Computed values

According to r2SCAN+rVV10, SrAg2SiSe3S in P1 has a Cv(50 K) of 87.2 J/(mol K), a Cv(100 K) of 136.8 J/(mol K), a Cv(200 K) of 173.6 J/(mol K), a Cv(298 K) of 185.6 J/(mol K), a Cv(600 K) of 196.0 J/(mol K) and a Cv(1000 K) of 198.4 J/(mol K).

At the DFT-r2SCAN level, Gd₂Cr₂C₃ in No. 12 shows an E_above_hull of 10 meV per atom, an energy of cohesion of 5.69 eV/atom, a density of states at the Fermi level of 0.54 per eV per atom, an unrenormalised electronic heat capacity coefficient of 8.89 mJ/(mol K²) and a calculated density of 7.82 g/cm^3.

At the DFT-r2SCAN level, HfNiCuSi₂ in No. 119 shows an E_above_hull of 0.0 meV per atom, an energy of cohesion of 5.46 eV/atom, a density of states at the Fermi level of 0.24 per eV per atom, an unrenormalised electronic heat capacity coefficient of 2.85 mJ/(mol K²), a calculated density of 8.69 g/cm^3 and a SOC-corrected formation energy of -0.610 eV/atom.

According to DFT-r2SCAN, Y₂MgZn₆ in No. 164 has an E_above_hull of 79 meV per atom, an energy of cohesion of 2.38 eV/atom, a density of states at the Fermi level of 0.66 per eV per atom, an unrenormalised electronic heat capacity coefficient of 13.95 mJ/(mol K²) and a calculated density of 5.88 g/cm^3.

At the r2SCAN+rVV10 level, BaYCuSe₃ in No. 63 shows a Cv(50 K) of 61.2 J/(mol K), a Cv(100 K) of 112.2 J/(mol K), a Cv(200 K) of 138.6 J/(mol K), a Cv(298 K) of 144.6 J/(mol K), a Cv(600 K) of 148.2 J/(mol K) and a Cv(1000 K) of 149.4 J/(mol K).

At the DFT-r2SCAN level, lautite (CuAsS) in No. 62 shows a Cv(50 K) of 20.7 J/(mol K), a Cv(100 K) of 42.9 J/(mol K), a Cv(200 K) of 62.7 J/(mol K), a Cv(298 K) of 68.7 J/(mol K), a Cv(600 K) of 73.2 J/(mol K) and a Cv(1000 K) of 74.1 J/(mol K).

At the PBEsol+DMFT level, 1T-VS₂ shows a coefficient of the T-linear term in the electronic heat capacity of 9.957 mJ/(mol K²).

According to DFT-r2SCAN, LaAgAl₃ in No. 63 has an E_above_hull of 0.0 meV per atom, an energy of cohesion of 3.98 eV/atom, a density of states at the Fermi level of 0.34 per eV per atom, an unrenormalised electronic heat capacity coefficient of 3.95 mJ/(mol K²) and a calculated density of 5.18 g/cm^3.

At the r2SCAN+rVV10 level, C₂₀H₁₂MnN₂O₄ in No. 15 shows a vibrational entropy at 50 K of 51 J/(mol K), a vibrational entropy at 100 K of 129 J/(mol K), a vibrational entropy at 200 K of 273 J/(mol K), a vibrational entropy at 298 K of 398 J/(mol K), a vibrational entropy at 600 K of 745 J/(mol K) and a vibrational entropy at 1000 K of 1104 J/(mol K).

At the DFT-r2SCAN level, IrAlSi in No. 31 shows an E_above_hull of 9 meV per atom, an energy of cohesion of 5.86 eV/atom, a density of states at the Fermi level of 0.29 per eV per atom, an unrenormalised electronic heat capacity coefficient of 2.04 mJ/(mol K²), a calculated density of 9.55 g/cm^3 and a SOC-corrected formation energy of -0.716 eV/atom.

At the PBEsol+DMFT level, Rh₂In₃Sn in No. 42 shows a coefficient of the T-linear term in the electronic heat capacity of 6.174 mJ/(mol K²).

According to r2SCAN+rVV10, Ca3Sn2S7 in P63 has a vibrational entropy at 50 K of 38 J/(mol K), a vibrational entropy at 100 K of 118 J/(mol K), a vibrational entropy at 200 K of 263 J/(mol K), a vibrational entropy at 298 K of 367 J/(mol K), a vibrational entropy at 600 K of 566 J/(mol K) and a vibrational entropy at 1000 K of 718 J/(mol K).

According to DFT-r2SCAN, EuYbCu2Sb2 in P-3m1 has an E_above_hull of 0.0 meV per atom, an energy of cohesion of 3.66 eV/atom, a density of states at the Fermi level of 0.27 per eV per atom, an unrenormalised electronic heat capacity coefficient of 3.72 mJ/(mol K²), a calculated density of 8.20 g/cm^3 and a SOC-corrected formation energy of -0.804 eV/atom.

At the r2SCAN+rVV10 level, BaNiAs in No. 62 shows an E_above_hull of 60 meV per atom, an energy of cohesion of 4.24 eV/atom, a density of states at the Fermi level of 0.80 per eV per atom, an unrenormalised electronic heat capacity coefficient of 5.64 mJ/(mol K²) and a calculated density of 6.01 g/cm^3.

According to r2SCAN+rVV10, glassy Si₀.₆₄C₀.₁₇N₀.₁₁O₀.₀₈ (2.235 g/cm3) (remark: a learned potential made the glass) has a vibrational entropy at 300 K of 1.82 k_B per atom and a ZPE of 83.2 meV per atom.

According to PET-OMat, anharmonic (SCPH), at 300 K, on a structure that the potential relaxed and DFT didn't, MgCdI4 in I-4 (temperature: 300) has a mean atomic volume at room temperature by SCPH with a machine-learned force field (MLFF) of 49.72 A^3/atom and a vibrational entropy at 300 K by SCPH in a learned potential of 322.8 J/(mol K).